{"compound": "Bi₄Ta₂O₁₁", "space_group": "P1̄, No. 2", "method": "G₀W₀@r2SCAN (with r2SCAN's spin-orbit coupling added)", "smallest vertical gap minus band gap by single-shot GW including spin-orbit effects [eV]": 0.00}